crystal  symmetry  case  method  result
LiYTi2O6  Pmc21  -  r2SCAN  bulk modulus 152 GPa
C20H18Br4Cl2I2N2O2  P-1  -  r2SCAN with spin–orbit coupling  r2SCAN gap with the coupling 0.89 eV
triclinic Bi2MnInO6  P1  -  r2SCAN with spin–orbit coupling  magnetic anisotropy constant 0.91 MJ/m³; magnetic anisotropy energy 0.77 meV per magnetic atom; magnetic anisotropy field 6.7 T; magnetic hardness parameter 3.13; bound on the energy product 23 kJ/m³; spin magnetisation 0.34 T
triclinic Cr2SnV3(PO4)6  P1  -  r2SCAN+U  density 3.57 g/cm³
hexagonal LaZnSi  P-6m2  biaxial ε∥ = +1%, (0001) plane  PBEsol  lowest optical phonon at the zone centre (negative if imaginary) 113.3 cm⁻¹
In3AlSb4  P-43m  C on Sb's site  HSE06  transition level above valence band (0/-1) 0.03 eV; transition level below conduction band (0/-1) 0.81 eV
tetragonal SrAgAs  I4_1md  -  r2SCAN+rVV10  mean Bader basin volume (Sr) 19.8 Å³; mean Bader basin volume (Ag) 24.9 Å³; mean Bader basin volume (As) 30.5 Å³
Rb2Si3B2O10  Fdd2  -  r2SCAN with spin–orbit coupling  valence spin splitting 0.00 meV; conduction spin splitting 0.00 meV